First-principles data

stannite Cu2ZnSiTe4 in No. 121
functional: a photovoltaic cell's simulation (drift-diffusion, with HSE06's gap and AMSET on r2SCAN's bands)
laser power converter efficiency at a wavelength of 520 nm: 16.2 %
FF under 520 nm laser irradiation: 74 %
PV cell open circuit voltage under laser light (λ = 520 nm): 0.54 V